SevenNet-0 (machine-learned potential) gives ZnSiO3 [Imm2] a volume of the unit cell of 179.5 Å³ and a number of atoms in the cell of 20.
DFT-PBEsol predicts that MgZnS2 [P3m1] has a volume of the unit cell of 83.52 Å³, a number of formula units Z of 1 and a volume per atom of 20.88 Å³.
r2SCAN+rVV10 gives Bi2Cu2O5 [Iba2] a cell volume (36 atoms) of 476.6 Å³.
rev-vdW-DF2 gives SnGeSi$_{6}$O$_{16}$ [#12] a unit cell volume of 416.3 Å³, a number of formula units Z of 2 and a volume per atom of 8.673 Å³.
DFT-PBEsol gives Eu3Zn6Al3SiGe2 [C2] a unit cell volume of 551.3 Å³ and a number of formula units Z of 2.
DFT-r2SCAN predicts that BaAu$_{3}$Ga [#107] has a unit-cell volume of 235.9 Å³, a number of atoms in the cell of 10 and a volume per atom of 23.59 Å³.
DFT-r2SCAN gives hexagonal Ag4PrZn [P63mc, hexagonal] a volume of the conventional unit cell (Z = 2) of 234.1 Å³.
DFT-r2SCAN gives Sr4SnSe5 [R-3m] a unit cell volume (hexagonal axes) of 909.8 Å³ and a number of atoms in the cell of 30.
r2SCAN+U gives NaV$_{2}$O$_{4}$ [#59] a volume of the conventional unit cell (Z = 4) of 333.5 Å³.
MACE-MPA-0 (machine-learned potential) gives Mo3Se4 [R-3] a cell volume V (hexagonal axes) of 940.8 Å³, a number of atoms in the cell of 42 and a volume per atom of 22.40 Å³.
r2SCAN+U gives Mg$_{3}$MoO$_{6}$ [#146] a unit cell volume (hexagonal axes) of 314.1 Å³ and a number of atoms in the cell of 30.
DFT-PBEsol gives CaSc$_{2}$Ru [#123] a unit-cell volume of 92.72 Å³ and a number of formula units Z of 1.